First-principles data

r2SCAN+rVV10 gives the thallium cerium uranium selenide Tl3CeU2Se6 in C2/m a net magnetic moment of 0.0 μB per atom.

r2SCAN0 gives GdAg2 intermetallic in I4/mmm (remark: in its own antiferromagnetic order) a net magnetic moment of 0.0 μB per atom.

r2SCAN+rVV10 predicts that the (311) surface of L12 TiCo3 in Pm-3m (4.3 Å film) (remark: doubtful) has a net magnetic moment of 0.8 μB per atom.

DFT (r2SCAN) gives TiNbCo4 intermetallic in P4122 (remark: doubtful) a net magnetic moment of 0.9 μB per atom.

DFT-PBEsol predicts that the (100) surface plane of Mn3Co intermetallic in I4/mmm (6.9 Å thick) (remark: doubtful) has a net magnetic moment of 1.2 μB per atom.

DFT (r2SCAN) gives Ti4CrN4 in I4/m (+2.4% biaxial strain in the (001) plane) a net magnetic moment of 0.2 μB per atom.

DFT (r2SCAN) predicts that the strontium aluminum iridium oxide SrAlIrO6 in P312 has a net magnetic moment of 0.0 μB per atom.

r2SCAN+U+rVV10 predicts that the manganese fluoride MnF3 in P6/m has a net magnetic moment of 1.0 μB per atom.

DFT (r2SCAN) predicts that CaRhIr in Imma has a net magnetic moment of 0.0 μB per atom.

DFT (LDA) gives Nb2IrCo3 intermetallic in R-3m (using the Zr2IrCo3 cell parameters) a net magnetic moment of 0.2 μB per atom.

r2SCAN+rVV10 gives MoSb2O6 in P-1 a net magnetic moment of 0.0 μB per atom.

DFT (r2SCAN) gives the strontium calcium iron germanide SrCaFe4Ge4 in Cmmm a net magnetic moment of 1.1 μB per atom.

DFT (r2SCAN) predicts that the rubidium cadmium scandium fluoride Rb2Cd3ScF12 in R-3m has a net magnetic moment of 0.1 μB per atom.

DFT-PBEsol predicts that La2Co4Sb3As in Amm2 has a net magnetic moment of 0.3 μB per atom.

MS-PBEl predicts that Fe2Ni3Cu intermetallic in P4/mmm has a net magnetic moment of 1.2 μB per atom.

WC predicts that the (001) surface plane of iron boride FeB in Pnma (4.0 Å thick) has a net magnetic moment of 1.0 μB per atom.

DFT (r2SCAN) gives Sr2Fe2OSe2F2 (100) in I4/mmm (4.0 Å thick) a net magnetic moment of 0.9 μB per atom.

DFT (r2SCAN) predicts that the barium vanadium oxide BaVO3 in P63/mmc has a net magnetic moment of 0.1 μB per atom.

DFT (r2SCAN) predicts that the chromium phosphide CrP4 in C2/c has a net magnetic moment of 0.0 μB per atom.

DFT (r2SCAN) predicts that the calcium cobalt carbide CaCoC2 in Cmcm (remark: the magnetic order is undecided) has a net magnetic moment of 0.2 μB per atom.

DFT (r2SCAN) gives the potassium thallium osmium oxide KTlOs2O8 in C2/m a net magnetic moment of 0.0 μB per atom.

DFT (r2SCAN) predicts that NaClF2 in R-3m has a net magnetic moment of 0.0 μB per atom.

MS-PBEl gives the strontium iron niobium oxide Sr2FeNbO6 in C2/m (remark: not the ground state) a net magnetic moment of 0.1 μB per atom.

r2SCAN+rVV10 gives Na2PaSe3 in C2/m a net magnetic moment of 0.0 μB per atom.

DFT (r2SCAN) predicts that the magnesium zirconium oxide Mg2ZrO3 in I-4m2 (remark: the magnetic order is undecided) has a net magnetic moment of 0.1 μB per atom.

r2SCAN+rVV10 predicts that Tl3LaPu2Te6 in C2/m has a net magnetic moment of 0.0 μB per atom.

r2SCAN+U gives the lithium americium vanadium fluoride LiAmVF6 in P-31c a net magnetic moment of 1.0 μB per atom.

Experiment gives Co (Fm-3m) a saturation moment per atom of 1.7 μB (fcc, approximate value). LDA (VWN) gives fcc Co a net magnetic moment of 1.5 μB per atom.

r2SCAN+rVV10 predicts that the barium gold sulfide Ba4AuS3 in Pmmm has a net magnetic moment of 0.0 μB per atom.

DFT (r2SCAN) predicts that the neptunium selenide NpSe2 in P4/nmm has a net magnetic moment of 1.3 μB per atom.

DFT (r2SCAN) predicts that the magnesium technetium nitride Mg3TcN4 in P-1 has a net magnetic moment of 0.0 μB per atom.

DFT (r2SCAN) predicts that HfFeCoIn in F-43m has a net magnetic moment of 0.0 μB per atom.